We ran PBEsol on chalcopyrite AgAlS2 in I-42d and found that its cell volume V (16 atoms) is 330.7 Å³. When KCl is calculated with PBE, the unit cell volume is 259.8 Å³ and the number of atoms in the cell is 8. When simple hexagonal graphite (C) is calculated with r2SCAN+rVV10, the cell volume is 18.53 Å³ and the number of atoms in the cell is 2. When Bi2Pd in I4/mmm is calculated with LDA, the unit cell volume (Z = 2) is 141.3 Å³. When CaSiN₂ in #122 is calculated with PBEsol, the cell volume is 190.7 Å³, the number of formula units Z is 4 and the volume per atom is 11.92 Å³. When Ba₂Ag₄Sn₃P in #115 is calculated with r2SCAN, the cell volume V (Z = 1) is 257.6 Å³. We ran PBE on AlBP₂ in #115 and found that its unit cell volume is 64.99 Å³ and its number of formula units Z is 1. When LaVO₂S in #123 is calculated with PET-OMat-S (machine-learned potential) (remark: not the ground state), the volume of the conventional unit cell (Z = 1) is 77.31 Å³. When Li₃Ge in #225 is calculated with PET-MAD-S 1.6 (machine-learned potential), the volume of the conventional unit cell is 237.2 Å³ and the number of formula units Z is 4. We ran SevenNet-l3i5 (machine-learned potential) on SrPdF₆ in #225 and found that its unit-cell volume is 651.2 Å³ and its number of atoms in the cell is 32. We ran r2SCAN on Tm₂RuB₆ in #55 and found that its cell volume (Z = 4) is 371.5 Å³ and its volume per atom is 10.32 Å³. When CoFe in #166 is calculated with MEAM (force field), the unit cell volume (hexagonal axes, 6 atoms) is 69.41 Å³. We ran r2SCAN on PbHfGeTe₄ in #11 and found that its volume of the conventional unit cell is 479.9 Å³ and its number of atoms in the cell is 14. We ran PET-MAD-S 1.6 (machine-learned potential) on Ag₅Si in #38 and found that its unit cell volume is 202.8 Å³ and its number of formula units Z is 2. When half-Heusler HfPdSn in #216 is calculated with r2SCAN+D3, the unit cell volume is 249.6 Å³ and the number of atoms in the cell is 12. When LaCuAsCl in #160 is calculated with PBE, the unit cell volume (hexagonal axes, Z = 3) is 408.8 Å³. We ran r2SCAN+rVV10 on NaPtIn₂ in #225 and found that its conventional cell volume is 301.3 Å³ and its number of formula units Z is 4. We ran r2SCAN on Zr₃TcH₈ in #221 and found that its volume of the conventional unit cell is 101.9 Å³ and its number of formula units Z is 1. We ran rVV10 on NiB₂ in #194 and found that its unit-cell volume (6 atoms) is 49.03 Å³ and its volume per atom is 8.172 Å³. When PtGeS in #29 is calculated with r2SCAN+D4, the unit cell volume (Z = 4) is 203.4 Å³. When InGaAsSb in #17 is calculated with PET-MAD-S 1.6 (machine-learned potential), the unit-cell volume (8 atoms) is 228.9 Å³. When MnRu3 in Pmmn is calculated with r2SCAN, the volume of the conventional unit cell is 107.3 Å³ and the number of formula units Z is 2. We ran r2SCAN on Ba₂YBiO₆ in #148 and found that its unit cell volume (hexagonal axes) is 475.8 Å³ and its number of formula units Z is 3. We ran PBEsol on Cd₅SSe₂Te₂ in #160 and found that its unit cell volume (hexagonal axes) is 891.7 Å³, its number of formula units Z is 3 and its volume per atom is 29.72 Å³. We ran HSE06 on SrAu₂O₂ in #141 and found that its unit cell volume is 356.1 Å³, its number of formula units Z is 4 and its volume per atom is 17.80 Å³. We ran PET-MAD-S 1.6 (machine-learned potential) on Cd₂SnZn₂Te₅ in #9 and found that its conventional cell volume is 1344 Å³ and its number of atoms in the cell is 40. When TiPO4 in Cmcm is calculated with PBE, the cell volume V is 265.9 Å³ and the number of atoms in the cell is 24. When AgInBi in Immm is calculated with PBEsol, the cell volume V (Z = 4) is 289.8 Å³ and the volume per atom is 24.15 Å³. We ran PET-MAD-S 1.6 (machine-learned potential) on GaGeSbTe₄ in #119 and found that its unit cell volume is 411.2 Å³ and its number of atoms in the cell is 14. We ran r2SCAN on V₄Co₅Sb₅ in #82 and found that its conventional cell volume is 468.2 Å³ and its number of formula units Z is 2. When RuRhInSn in #216 is calculated with r2SCAN+rVV10, the conventional cell volume is 262.6 Å³, the number of formula units Z is 4 and the volume per atom is 16.41 Å³. We ran HSE06 on Sr₄Pt₃P in #25 and found that its cell volume V (8 atoms) is 216.6 Å³.